With r²SCAN+rVV10, we obtain for Zr2TiS3Cl3 (Pmmn) (wavelength: 633, thickness: 10) a minimum principal-axis plasma energy ħω_p,min of 0.65 eV, a second-largest principal plasma energy ħω_p as a fraction of the largest of 0.71, a spectral width of the transparent region above the lowest plasmon frequency of 0.19 eV, a spectral reflectance at 633 nm of 34 %, a −ε_1/ε_2 at 633 nm of 0.00 and a lightness L* of 51.